Calculated properties

formula; symmetry; method; result
LiCa2Ta3O10; I-4m2; HSE06; volume of the unit cell (Z = 2) 420.2 Å³
LiScCuZn; F-43m; GGA-PBE; volume of the unit cell (16 atoms) 258.7 Å³
In₂AlNAs₂; P3m1; PET-MAD-S 1.6 (machine-learned potential); "volume of the unit cell 130.7 Å³; number of formula units Z 1"
In2AlGaP3As; Amm2; PET-OMat-S+D3(BJ) (machine-learned potential); "volume of the unit cell 374.4 Å³; number of formula units Z 2"
Pt₅InPb; P4/mmm; vdW-DF-cx; "volume of the unit cell (Z = 1) 127.4 Å³; volume per atom 18.20 Å³"
CaIrZn; Imma; r2SCAN+SOC; volume of the unit cell (Z = 4) 214.3 Å³
Ti₅W; P6/mmm; MACE-MPA-0 (machine-learned potential); "volume of the unit cell (Z = 1) 98.68 Å³; volume per atom 16.45 Å³"
selenium; Pm-3m; r²SCAN; "volume of the unit cell 22.33 Å³; number of atoms in the cell 1"
GaAl2As3; Cc; r2SCAN+rVV10; "volume of the unit cell 543.1 Å³; number of atoms in the cell 24"
fcc gold; -; GGA-PBE; "volume of the unit cell 71.79 Å³; number of atoms in the cell 4"
TiNb₂Mo₃; Cmmm; PET-OMat-S (machine-learned potential); "volume of the unit cell 199.4 Å³; number of formula units Z 2"
KTlI₂; C2/m; r²SCAN; "volume of the unit cell 1570 Å³; number of formula units Z 8"
Ti₃Ru; Immm; r²SCAN; volume of the unit cell (Z = 2) 125.4 Å³
Y₁₃Mg₂; P-1; r²SCAN; "volume of the unit cell 480.6 Å³; number of atoms in the cell 15"
bismuth-I; -; r²SCAN; "volume of the unit cell (hexagonal axes) 220.8 Å³; number of atoms in the cell 6; volume per atom 36.80 Å³"
V₂PdNiSi₂; R3m; GGA-PBEsol; "volume of the unit cell (hexagonal axes) 261.7 Å³; number of formula units Z 3; volume per atom 14.54 Å³"